{"formula": "hexagonal Mn₃Sn", "sg": "P6₃/mmc, #194", "xc": "MACE-MPA-0 (machine-learned potential)", "cell volume V (Z = 2) [Å³]": 111.2}
{"formula": "RuNiGe₂", "sg": "P4/mmm, #123", "xc": "r²SCAN", "volume of the unit cell [Å³]": 52.47, "number of formula units Z": 1}
{"formula": "NbZrCrN3", "sg": "I4mm", "xc": "MACE-MPA-0 (machine-learned potential)", "volume of the conventional unit cell (Z = 2) [Å³]": 131.3}
{"formula": "ordered HfTa₀.₅Nb₀.₅C₂", "sg": "P4mm, #99", "xc": "PET-OMAD-S (machine-learned potential)", "volume of the conventional unit cell (8 atoms) [Å³]": 92.46}
{"formula": "Bi₂CdS₄", "sg": "C2/m, #12", "xc": "r2SCAN+rVV10", "cell volume (Z = 2) [Å³]": 371.3}
{"formula": "SbTe₂", "sg": "P3̄m1, #164", "xc": "r2SCAN+rVV10", "conventional cell volume (Z = 1) [Å³]": 95.40}
{"formula": "Zn₂CuAl₃", "sg": "P3̄m1, #164", "xc": "LDA", "cell volume (Z = 1) [Å³]": 85.50}
{"formula": "YAuGa", "sg": "C2/m, #12", "xc": "r²SCAN", "unit cell volume (12 atoms) [Å³]": 247.6, "volume per atom [Å³]": 20.63}
{"formula": "V₂Os", "sg": "I4/mmm, #139", "xc": "r2SCAN+rVV10", "unit cell volume [Å³]": 79.38, "number of atoms in the cell": 6, "volume per atom [Å³]": 13.23}
{"formula": "vacancy-ordered double perovskite Cs₂SnCl₆", "xc": "MACE-MPA-0 (machine-learned potential)", "unit cell volume (Z = 4) [Å³]": 1247, "volume per atom [Å³]": 34.63}
{"formula": "double perovskite LiBa2ReO6", "sg": "Fm-3m", "xc": "r2SCAN+rVV10", "unit cell volume (40 atoms) [Å³]": 527.6, "volume per atom [Å³]": 13.19}
{"formula": "In₂Se₅", "sg": "Cc, #9", "xc": "PET-MAD-S 1.6+D3(BJ) (machine-learned potential)", "volume of the conventional unit cell (Z = 4) [Å³]": 771.6, "volume per atom [Å³]": 27.56}
{"formula": "ordered InGa₀.₅Al₀.₅O₃", "sg": "Cm, #8", "xc": "MACE-MPA-0+D3(BJ) (machine-learned potential)", "conventional cell volume [Å³]": 235.7, "number of atoms in the cell": 20}
{"formula": "Cs₂Mg₂RhSb₃O₁₂", "sg": "P4̄, #81", "xc": "r²SCAN", "unit cell volume [Å³]": 640.4, "number of atoms in the cell": 40, "volume per atom [Å³]": 16.01}
{"formula": "Ga₂Al₂B₃P₇", "sg": "Imm2, #44", "xc": "r²SCAN", "unit cell volume (28 atoms) [Å³]": 457.4}
{"formula": "Th2Zn17-type Pr₂Fe₁₇", "xc": "r²SCAN", "cell volume V (hexagonal axes, Z = 3) [Å³]": 813.4}
{"formula": "YScAl₂N₄", "sg": "Pmmm, #47", "xc": "MACE-MPA-0 (machine-learned potential)", "cell volume V [Å³]": 89.59, "number of atoms in the cell": 8}
{"formula": "CaScCu2Sn2", "sg": "P-3m1", "xc": "HSE", "cell volume [Å³]": 128.7, "number of formula units Z": 1, "volume per atom [Å³]": 21.45}
{"formula": "Hf₂Ti₄NiSb", "sg": "Pm, #6", "xc": "GGA-PBEsol", "unit cell volume [Å³]": 136.7, "number of formula units Z": 1, "volume per atom [Å³]": 17.09}
{"formula": "Cd2Zn2SeTe3", "sg": "P3m1", "xc": "GGA-PBEsol", "unit-cell volume (8 atoms) [Å³]": 236.0}
{"formula": "β-SnTe", "xc": "LDA", "cell volume [Å³]": 243.3, "number of atoms in the cell": 8}
{"formula": "NbMo", "sg": "Cmmm, #65", "xc": "MACE-MPA-0 (machine-learned potential)", "cell volume V (Z = 2) [Å³]": 67.14, "volume per atom [Å³]": 16.79}
{"formula": "CuAsO₄", "sg": "I4̄, #82", "xc": "PET-MAD-S 1.6 (machine-learned potential)", "unit-cell volume [Å³]": 156.2, "number of formula units Z": 2}
{"formula": "PdPtSi", "sg": "P6̄2m, #189", "xc": "MACE-MPA-0 (machine-learned potential)", "conventional cell volume (Z = 3) [Å³]": 132.7, "volume per atom [Å³]": 14.74}